Q: What does r²SCAN give for ErPtIn [P-62m]?
A: The N_5d(EF) of Er in states/(eV·Er atom) is 0.98, the N_5d(EF) of Pt in states/(eV·Pt atom) is 0.24, the N_5s(EF) of In in states/(eV·In atom) is 0.025 and the N_5p(EF) of In in states/(eV·In atom) is 0.79.

Q: What does r²SCAN give for Ru₂ZnP [No. 63]?
A: The electric field gradient Vzz at Ru is -1.77 ×10²¹ V/m², the electric field gradient asymmetry η at the ruthenium nucleus is 0.63, the Ru quadrupolar coupling magnitude is 19.7 MHz, the highest ν_NQR(Ru) is 5.53 MHz, the electric field gradient Vzz at Zn is 1.04 ×10²¹ V/m² and the electric field gradient asymmetry η at the zinc nucleus is 0.44.

Q: What does r²SCAN give for ordered LaIn₀.₇₅Ga₀.₂₅ [No. 123]?
A: The unscreened intraband plasma energy is 3.07 eV, the minimum Drude plasma frequency over polarization directions is 2.74 eV, the lowest plasmon energy is 11.75 eV, the plasmonic quality factor −ε1/ε2 at 633 nm is 0.12, the solar absorptance αs (opaque) is 38 % and the T_vis of a 10 nm film is 20 %.

Q: What does HSE06 give for La3AgSiS7 [P63]?
A: The high-frequency dielectric constant is 6.14, the refractive index is 2.48, the refractive index anisotropy (Δn) is 0.012, the normal-incidence reflectance below the band gap is 0.181 and the optical polarizability is 41.8 Å³ per formula unit.

Q: What does GGA-PBEsol give for a neutral Pt vacancy in Fe₃PtPdNi₇ [No. 25] (48-atom supercell)?
A: The electronic density of states near the Fermi level (within about 0.4 eV) is 0.890 states/eV per atom, the spin polarization near the Fermi level is -57.83 %, the M_tot per cell is 56.11 Bohr magnetons and the maximum local spin moment is 3.032 Bohr magnetons.

Q: What does HSE06 give for ordered Zr₂Sn₀.₅Ge₀.₅C [No. 187]?
A: The theoretical VBM–CBM gap is 0.0 eV.

Q: What does r2SCAN+rVV10 give for MnGaSe₃ [No. 12]?
A: The magnetic moment per atom is 0.0 Bohr magnetons per atom.

Q: What does r²SCAN give for Sr₂SnO₄ [No. 138] (-1% [001] uniaxial strain)?
A: The median energy of optical excitations is 9.442 eV, the E(ε) − E(0) is 0.793 meV atom⁻¹ and the axial stress under uniaxial loading (tensile positive) is -1.596 GPa.

Q: What does r²SCAN give for La₃Pt₄Zn₂ [No. 12]?
A: The formation energy from the elements is -1.1 eV per atom.

Task: estimate the r2SCAN+rVV10 result for Sr₂Pd₄Bi₃Sb [No. 115].
Answer: DOS at the Fermi level 0.43 per eV per atom

Q: What does HSE06+SOC give for In0.0625Al0.125Ga0.8125As/In0.5625Al0.4375As0.1875P0.8125 on GaAs0.9375Sb0.0625(001)?
A: The band offset CBM(In₀.₅₆₂₅Al₀.₄₃₇₅As₀.₁₈₇₅P₀.₈₁₂₅) − CBM(In₀.₀₆₂₅Al₀.₁₂₅Ga₀.₈₁₂₅As) is 0.311 eV, the band offset VBM(In₀.₀₆₂₅Al₀.₁₂₅Ga₀.₈₁₂₅As) − VBM(In₀.₅₆₂₅Al₀.₄₃₇₅As₀.₁₈₇₅P₀.₈₁₂₅) is 0.483 eV, the theoretical energy gap of In₀.₀₆₂₅Al₀.₁₂₅Ga₀.₈₁₂₅As is 1.336 eV and the theoretical energy gap of In₀.₅₆₂₅Al₀.₄₃₇₅As₀.₁₈₇₅P₀.₈₁₂₅ is 2.131 eV.

Q: What does r2SCAN-L give for Re₃Ru₅ [No. 187]?
A: The electronic density of states near the Fermi level (within about 0.2 eV) is 0.743 states/eV per atom.